DFT results

| Formula | Symmetry | Method | Result |
|---|---|---|---|
| Cd4ZnTe5 | I-4 | r2SCAN+rVV10 | total magnetic moment per atom 0.0 μB/atom |
| Cs2TlAlF6 | Fm-3m | DFT (r2SCAN) | heat of formation -3.2 eV/atom |